Calculated properties

r2SCAN+rVV10 run on Cu2HgGeTeSe3 (space group Cm) finished: mean on site force constant (Cu) = 67 N/m, mean on site force constant (Hg) = 64 N/m, mean on site force constant (Ge) = 174 N/m, mean on site force constant (Te) = 135 N/m, mean on site force constant (Se) = 127 N/m
DFT-r2SCAN run on VO₂F (space group P1) finished: volume = 12 Å³ per atom
PET-OMat-S+D3(BJ) (machine-learned potential) run on CdIn₂SeTe₃ (space group P1) finished: bulk modulus = 28 GPa
DFT-r2SCAN run on titanium oxide (TiO₂) (space group Imma) finished: net magnetic moment = 0.0 μB per atom
DFT-PBEsol run on FeRhF6 (space group R-3) finished: calculated band gap = 0.5 eV
r2SCAN+U run on zinc manganese indium oxide (ZnMnIn₂O₆) (space group R3) finished: effective density of valence states at 300 K = 8.5e+20 per cm³, distance to the next valence band of its spin = 0.00 eV, distance to the valence top of the other spin = 0.05 eV
DFT-PBEsol run on Zn3PI3 (space group Pm), -1.2% uniaxial strain along [100] finished: lowest optical phonon at the zone centre (negative if imaginary) = 35.21 cm⁻¹, mean electronic relative permittivity = 6.190, long-wavelength refractive index (mean over directions) = 2.488
DFT-r2SCAN run on sodium zirconium selenide (Na₂ZrSe₃) (space group C2/m), V_Se⁰ center, site 8j at 0.24 0.18 0.27, Se-rich (remark: may be in an excited spin state) finished: unrelaxed formation energy = 4.23 eV